Calculated properties

r2SCAN+rVV10 with HSE06 band edges predicts that a Sn-on-Bi substitution (SnBi) in BiIn3Te6 (space group P2_1/m) (at the defect's most favorable μ limit) (remark: further charges may be stable) has a midgap formation energy of -0.13 eV.

DFT-r2SCAN predicts that Ca2MgS3 (space group P-3m1) has a mean longitudinal optical phonon energy of 45 meV.

DFT-r2SCAN predicts that double perovskite LiLa2NbO6 has a modulus of rigidity (G) of 56.9 GPa, an E of 144 GPa, a Poisson coefficient of 0.27, a density of 6.10 g/cm³, a bulk modulus of elasticity of 101 GPa and an A^U of 0.52.

DFT-r2SCAN predicts that CrIr3 (space group P6_3/mmc) has a Fermi-level density of states of 0.66 per eV per atom.

r2SCAN+rVV10 gives Ca2Co (space group Pnma) a total magnetic moment per atom of 0.00 μ_B/atom.

r2SCAN+U predicts that Rb2LiVF6 (space group Fm-3m) has a mean atomic volume of 13.8 A^3/atom.

HISS gives ZnCdSn2P3As (space group P1) a calculated smallest valence-to-conduction band gap at the same k-point of 1.483 eV.

r2SCAN+U gives Mg2CrO2(BO3) (space group Pbam) a total magnetic moment per atom of 0.00 μ_B/atom.